{"compound": "YMnFe4", "space_group": "F-43m", "method": "r²SCAN", "states at the Fermi level per eV per atom of its element (Y 4d)": 0.74, "states at the Fermi level per eV per atom of its element (Mn 3d)": 0.99, "states at the Fermi level per eV per atom of its element (Fe 3d)": 0.96}
{"compound": "K2Fe(SO4)2·2H2O", "space_group": "P-1, #2", "method": "HSE06", "theoretical band gap [eV]": 4.35}
{"compound": "VPt6Au", "space_group": "P4/mmm", "method": "r²SCAN", "magnetic moment [μB per atom]": 0.00}
{"compound": "Ag4Ba2GaSn3", "space_group": "P-4m2, #115", "system": "Mössbauer hyperfine parameters of 119Sn", "method": "r²SCAN", "mean isomer shift against CaSnO3 or SnO2 [mm/s]": 2.04}
{"compound": "Ga3GeP5Zn", "space_group": "C222_1, #20", "method": "r²SCAN", "formation energy [eV per atom]": -0.43}
{"compound": "defect chalcopyrite ZnAl2Se4 (100) covered by tetragonal MoO2 (001)", "method": "r²SCAN+rVV10", "shortest distance across [Å]": 2.72, "interface dipole [eV]": -0.0810}
{"compound": "Bi2CuNbO6", "space_group": "P2_1/c, #14", "method": "r²SCAN", "electron density of states mass [m_e]": 0.77, "effective density of conduction states at 300 K [per cm³]": 1.7e+19, "distance to the next conduction band [eV]": 0.27, "hole mass [m_e]": 1.5, "hole density of states mass [m_e]": 1.5, "effective density of valence states at 300 K [per cm³]": 4.4e+19}
{"compound": "CsFeP2O7 (cesium iron pyrophosphate)", "space_group": "P2_1/c, #14", "method": "r²SCAN+U", "energy above hull [meV/atom]": 0.0, "density [g/cm³]": 3.83}
{"compound": "Hf3GaC2", "space_group": "P63/mmc", "system": "(10-10) surface", "method": "r²SCAN", "work function [eV]": 3.64}
{"compound": "Hf3NPt", "space_group": "Cmcm, #63", "method": "r²SCAN", "reflectance (450 nm) [%]": 47, "reflectance (550 nm) [%]": 51, "reflectance (633 nm) [%]": 53, "reflectance (650 nm) [%]": 54}
{"compound": "Al2Ge2Tb", "space_group": "P-3m1, #164", "method": "r²SCAN", "colour CIELAB (L*)": 72, "colour CIELAB (a*)": 0.00, "colour CIELAB (b*)": -2, "colour CIELAB (C*)": 2}
{"compound": "Al2Ga2Se3STe2", "space_group": "Pm", "system": "2 + 2 superlattice", "method": "PBEsol", "volume [Å³ per atom]": 27.3}